formula, symmetry, case, theory, remark, result
Rb₂Na₂HfTe₄, C222, in the Cs₂Na₂HfTe₄ lattice, r²SCAN, without LO-TO splitting, top zone-centre optical mode 217 1/cm
Sc₃MoN₄, P2/c, -, r²SCAN, -, average volume of scandium atoms by Bader partitioning 8.4 Å3; average volume of molybdenum atoms by Bader partitioning 12.0 Å3; average volume of nitrogen atoms by Bader partitioning 12.5 Å3
Sr2Cu4SbAs3, P-4m2, -, r²SCAN, "metallic, and in good metals electrons carry most of the heat", bulk modulus divided by modulus of rigidity 2.21; longitudinal sound velocity vL 4.37 km/s; transverse elastic wave velocity vt 2.32 km/s; average acoustic velocity 2.60 km/s; Debye temperature 287 K; minimum lattice thermal conductivity 0.69 W/(m·K)
ZrRuZn₁₁, C2/m, -, r²SCAN, -, ε2^inter(3 eV) 18; ε2^inter(5 eV) 9.3
weberite-type Ag₂ZnAlF₇, -, electron transport, HSE06 + spin-orbit coupling, -, 300 K Seebeck coefficient when doped to 1e+18 carriers per cubic centimeter -415 μV K⁻¹; 300 K Seebeck coefficient when doped to 1e+19 carriers per cubic centimeter -224 μV K⁻¹; 300 K Seebeck coefficient when doped to 1e+20 carriers per cubic centimeter -74 μV K⁻¹
TaNbCo₄Mo₂, P4̄m2, -, r²SCAN, -, mass density 10.91 g/cm³; average nearest-neighbor distance 2.580 angstrom; lattice constant a 4.229 angstrom; c 5.969 angstrom; Co-site bond length averaged over the 8 nearest neighbours 2.588 angstrom
Gd₂O₃(110) on top of MgO(100), -, -, r2SCAN+rVV10, -, work of separation per unit area 0.94 J m-2; shortest interfacial contact distance 2.11 angstrom; interfacial dipole energy -0.50 eV
Ca₂PbO₄, Pbam, -, r²SCAN, without LO-TO splitting, top zone-centre optical mode 560 1/cm
SrYAuSe₃, P2₁/m, holes, r2SCAN + spin-orbit coupling, "The undoped crystal's own electrons and holes change the coefficient by 10 μV/K or more up to 10¹⁹ per cm³ at 600 K and up to 10¹⁹ at 900 K, and the second set's often at heavier doping and lower temperature too. Those values, of which some even have their sign reversed, hang on the gap, and on giving electrons and holes the same relaxation time. r2SCAN usually makes a gap too narrow. HSE06 gives these bands a gap of 0.91 eV", maximum S²σ/τ at 300 K 7.2 ×10¹⁰ W/(m K² s); maximum S²σ/τ at 600 K 13 ×10¹⁰ W/(m K² s); maximum S²σ/τ at 900 K 16 ×10¹⁰ W/(m K² s)
Mo₂FePt, Pmmm, -, r2SCAN + spin-orbit coupling, -, magnetocrystalline anisotropy energy per unit volume 2.16 MJ/m³; MCA energy 0.78 meV per magnetic atom
InGa3P2Sb2, P-4m2, -, HSE06, -, calculated largest eigenvalue gap in the neighborhood of the Fermi level 0.779 eV; calculated energy separation between the highest filled and lowest empty states 0.779 eV
Sr₂HfS₄, Pbam, temp. 300 K, r2SCAN+rVV10, -, lattice thermal conductivity 2.7 W/(m·K); κL (isotopically pure) 2.7 W/(m·K); lattice thermal conductivity at a grain size of 100 nm 2.0 W/(m·K); lattice contribution to the thermal diffusivity 1.7 mm²/s; constant-volume heat capacity 1.56 MJ/(m³ K); heat-capacity-weighted anharmonic linewidth (% of frequency) 4.0